DFT results

Within r²SCAN, CaF6Si [R-3] is found to have a unit cell volume (hexagonal axes, 24 atoms) of 323.8 Å³. zinc-blende SiGe [F-43m] was studied in PET-OMAD-S (machine-learned potential), where its unit cell volume equals 169.6 Å³, its number of formula units Z equals 4 and its volume per atom equals 21.20 Å³. Br3CsMg [Pm-3m] was studied in r2SCAN+rVV10, where its unit cell volume equals 152.8 Å³ and its number of atoms in the cell equals 5. Within r²SCAN, CrCo<sub>2</sub>Ni [R-3m] is found to have a unit cell volume (hexagonal axes, 36 atoms) of 399.2 Å³. Sn<sub>2</sub>ScTaO<sub>6</sub> [Fm-3m] was studied in r²SCAN, where its unit cell volume equals 534.6 Å³, its number of formula units Z equals 4 and its volume per atom equals 13.37 Å³. Within r2SCAN+rVV10, ZnAl<sub>2</sub>TaS<sub>6</sub> [Imma] is found to have a unit cell volume (Z = 8) of 1488 Å³. Within GGA-PBEsol, IrPt<sub>2</sub> [Immm] is found to have a unit cell volume (Z = 2) of 88.22 Å³. Within DFT-LDA, TiSnO<sub>4</sub> [Cmmm] is found to have a unit cell volume of 132.4 Å³ and a number of formula units Z of 2. Ag<sub>5</sub>O<sub>2</sub> [R-3m] was studied in r²SCAN, where its unit cell volume (hexagonal axes, Z = 3) equals 404.7 Å³. CeNiZn<sub>4</sub> [P-6m2] was studied in r²SCAN, where its unit cell volume (6 atoms) equals 98.70 Å³. Within PET-MAD-S 1.6 (machine-learned potential), PbLaAgSe3 [P21/m] is found to have a unit cell volume of 338.6 Å³, a number of atoms in the cell of 12 and a volume per atom of 28.22 Å³. CdP<sub>2</sub> [R3m] was studied in rev-vdW-DF2, where its unit cell volume (hexagonal axes, Z = 3) equals 197.0 Å³. Within PET-MAD-S 1.6 (machine-learned potential), AlIn3N4 [P-43m] is found to have a unit cell volume of 112.9 Å³ and a number of formula units Z of 1. Within r²SCAN, Cs<sub>2</sub>TiH<sub>6</sub> [R32] is found to have a unit cell volume (hexagonal axes, 27 atoms) of 618.6 Å³ and a volume per atom of 22.91 Å³. Ta<sub>2</sub>WMn [Pmma] was studied in GGA-PBEsol, where its unit cell volume equals 122.3 Å³, its number of atoms in the cell equals 8 and its volume per atom equals 15.29 Å³. AlCrF<sub>5</sub> [Immm] was studied in r2SCAN+U, where its unit cell volume (14 atoms) equals 167.6 Å³. Within GGA-PBE, Ba2GdSbO6 [Fm-3m] is found to have a unit cell volume (Z = 4) of 631.4 Å³. Sc<sub>2</sub>ZnN [Cmcm] was studied in r2SCAN+D3(BJ), where its unit cell volume equals 236.7 Å³ and its number of formula units Z equals 4. Y3BCl3 [I4132] was studied in r2SCAN+rVV10, where its unit cell volume equals 1264 Å³, its number of atoms in the cell equals 56 and its volume per atom equals 22.58 Å³. Pd<sub>12</sub>In<sub>3</sub>Sb [P4/mmm] was studied in r²SCAN, where its unit cell volume (16 atoms) equals 256.5 Å³. Within DFT-LDA, RbBrF [I4/mmm] is found to have a unit cell volume (12 atoms) of 289.3 Å³. CsKAgSb [Ama2] was studied in HSE, where its unit cell volume (Z = 4) equals 631.9 Å³. Within r2SCAN+rVV10, Mn<sub>2</sub>GeSe<sub>4</sub> [I-42m] is found to have a unit cell volume (14 atoms) of 358.5 Å³. Within GGA-PBE, Li<sub>4</sub>YNiSi<sub>2</sub> [R-3m] is found to have a unit cell volume (hexagonal axes) of 388.1 Å³ and a number of atoms in the cell of 24.